{"compound": "PaIn₂TlBr₈", "space_group": "P2/m", "method": "r2SCAN+rVV10", "Tl-site Vzz [×10²¹ V/m²]": 8.81, "ηQ(Tl)": 0.93, "In-site Vzz [×10²¹ V/m²]": 8.72, "ηQ(In)": 0.73, "magnitude of e²qQ/h at the In site [MHz]": 163, "highest nuclear quadrupole resonance frequency of indium [MHz]": 25.9}
{"compound": "Mo₄V₂Ge₃C₃", "space_group": "C2/c", "method": "r²SCAN", "V-site Vzz [×10²¹ V/m²]": 0.73, "ηQ(V)": 0.13, "magnitude of e²qQ/h at the V site [MHz]": 0.924, "highest nuclear quadrupole resonance frequency of vanadium [MHz]": 0.198}
{"compound": "BiFr₂F₆", "space_group": "P-3m1", "method": "r2SCAN shifted to the HSE06 gap", "α at 589 nm (direct transitions only) [per μm]": 0.00}
{"compound": "GaPtAgO₄(001)", "space_group": "Imma", "system": "terminated by a half layer of Ga over 2 O, from the bulk band edges", "method": "r²SCAN", "surface ionization energy [eV]": 4.78}
{"compound": "InBiO₂", "space_group": "R-3m", "method": "HSE06", "computed fundamental gap including spin–orbit effects [eV]": 0.00}
{"compound": "pyrochlore Gd₂Sn₂O₇(110)/cubic Si(110) heterostructure", "method": "r2SCAN+rVV10 with HSE06 band edges", "remark": "4f levels left out", "ΔEv (Gd₂Sn₂O₇ relative to Si) [eV]": -2.35, "ΔEc (Gd₂Sn₂O₇ relative to Si) [eV]": 1.09}
{"compound": "Mn2Fe5", "space_group": "P-1", "method": "r²SCAN", "remark": "metallic, and in good metals electrons carry most of the heat", "Pugh's ratio B/G": 2.05, "vl [km s⁻¹]": 5.20, "shear wave velocity [km s⁻¹]": 2.83, "average speed of sound [km s⁻¹]": 3.16, "Debye temperature [K]": 406, "minimum lattice thermal conductivity κ_min [W/(m K)]": 1.1}
{"compound": "Ir₂VMg", "space_group": "P4/mmm", "method": "r²SCAN", "distance between the nearest vanadium and iridium atoms [angstrom]": 2.59, "distance between the nearest magnesium and iridium atoms [angstrom]": 2.76}
{"compound": "FeSi-type BeAu", "method": "r²SCAN", "real part of the relative permittivity at 633 nm": -13, "Im(ε) at 633 nm": 17}
{"compound": "RhPtGaAl", "space_group": "P4mm", "method": "r²SCAN", "average Bader charge of Rh [e]": -1.25, "average Bader charge of Pt [e]": -1.57, "average Bader charge of Ga [e]": 0.71, "average Bader charge of Al [e]": 2.12}
{"compound": "Zn₃Te₂O₆Cl₂", "space_group": "C2/m", "method": "r2SCAN+rVV10", "average Bader charge of Zn [e]": 1.38, "average Bader charge of Te [e]": 2.32, "average Bader charge of Cl [e]": -0.71, "average Bader charge of O [e]": -1.22}
{"compound": "InPdY₂", "space_group": "P4/mmm", "method": "r²SCAN", "bare plasma frequency ωpl [eV]": 4.50, "Fermi velocity vF (rms) [×10⁵ m/s]": 6.26, "resistivity–mean free path product (ρλ) [×10⁻¹⁶ Ω m²]": 15.8, "smallest principal plasma frequency [eV]": 3.96, "plasma frequency along the direction where it is highest [eV]": 4.75, "ρλ along the most favorable axis [×10⁻¹⁶ Ω m²]": 14.4}